First-principles data

Crystal  Symmetry  Case  Method  Remark  Result
AuRhLa3  Cmcm, No. 63  -  r²SCAN  -  unscreened Drude plasma energy 2.76 eV; lowest principal unscreened plasma frequency 2.60 eV; position of the lowest plasmon resonance 11.05 eV; −Re(ε)/Im(ε) at a wavelength of 633 nm 0.55; solar energy absorption of an opaque layer 40 %; luminous transmittance T_lum for a 10 nm thin film 38 %
AlNi3Ti2  P4/mmm, No. 123  -  HISS  -  lowest zone-center optical phonon frequency (negative if imaginary) -155.7 cm^-1
MnZnTl2F6  Fm-3m, No. 225  -  r2SCAN+U  -  6s orbital population per Tl atom (occupied states) 1.9; normalized first moment of the occupied Tl 6s projected density of states about the VBM -3.00 eV; 6p orbital population per Tl atom (occupied states) 0.5; normalized first moment of the occupied Tl 6p projected density of states about the VBM -4.40 eV; 3d orbital population per Zn atom (occupied states) 10; normalized first moment of the occupied Zn 3d projected density of states about the VBM -4.69 eV
NiRhSb6  C2/m  121Sb Mössbauer spectrum  r2SCAN+rVV10  -  mean isomer shift δ with respect to InSb -1.01 mm/s
Cs8Fe8SnGe15O48  P1  -  r2SCAN+U  -  bulk elastic modulus 35 GPa
NbW3C2Si2  P3m1, No. 156  -  PET-OMat-S (machine-learned potential)  without LO-TO splitting  highest-frequency Γ mode without LO–TO splitting 603 cm^-1
InFeO4  I41md, No. 109  -  HSE12s  -  calculated band-gap energy 0.40 eV
Na2S(110) on top of CdTe(110)  -  -  r2SCAN+rVV10 with HSE06 band edges  -  valence-band edge of Na2S above that of CdTe -1.69 eV; conduction-band edge of Na2S above that of CdTe 0.600 eV
NbCo2Al3  P4/mmm  -  GGA-PBEsol  -  bulk elastic modulus 177 GPa
ZnMg3Ge4O12  C2, No. 5  -  GGA-PBEsol  -  bulk elastic modulus 123 GPa
Na3PuO6H2  Fdd2, No. 43  -  r²SCAN  -  energy above the convex hull 0.0 meV/atom; atomization energy per atom 4.30 eV/atom; D_calc 4.54 g cm⁻³; spin-orbit-corrected formation energy per atom -1.999 eV/atom
SnCaBa2Se4  P2/m, No. 10  free carriers (electrons)  HSE06+SOC  -  peak thermoelectric power factor per relaxation time at 300 K for a thermopower magnitude of 100 μV/K or more 12 ×10¹⁰ W/(m K² s)